With PET-OMAD-S (machine-learned potential), we obtain for alpha-AlF3 in R-3c an arithmetic mean of the Voigt and Reuss shear moduli of 57.79 GPa, a Young's modulus (Voigt–Reuss–Hill average) of 114.0 GPa, a C11 of 103.4 GPa, a C12 of -41.37 GPa, a C13 of 26.28 GPa and a C33 of 159.5 GPa.
Calculations on B2 ZrRu in Pm-3m, no. 221 with SevenNet-0 (machine-learned potential) yield an arithmetic mean of the Voigt and Reuss shear moduli of 26.94 GPa, a Young's modulus (Voigt–Reuss–Hill average) of 77.08 GPa, a C11 of 215.2 GPa, a C12 of 169.1 GPa, a C44 of 29.91 GPa and a Voigt-Reuss-Hill Poisson ratio ν_VRH of 0.430.